When D022 TaNi$_{3}$ is calculated with GGA-PBEsol, the unit cell volume (Z = 2) is 95.20 Å³. We ran GGA-PBEsol on YRe$_{2}$SiC in No. 62 and found that its unit cell volume is 307.2 Å³, its number of atoms in the cell is 20 and its volume per atom is 15.36 Å³. We ran GGA-PBE on D022 titanium trialuminide in No. 139 and found that its unit cell volume is 127.4 Å³ and its number of formula units Z is 2. When BeSiSbP in Cc is calculated with r²SCAN, the conventional cell volume (16 atoms) is 323.8 Å³ and the volume per atom is 20.24 Å³.